[r2SCAN] orthorhombic Ni3Sb (001), without spin polarization: WF = 4.67 eV
[r2SCAN] FeB-type SiTi (100), Ti-terminated, with Si beneath: WF = 2.89 eV
[r2SCAN] F2Na3 (01-15) in No. 166: WF = 2.19 eV
[r2SCAN] AuPt2 (0001) in No. 164, 20.9 Å thin film: WF = 5.90 eV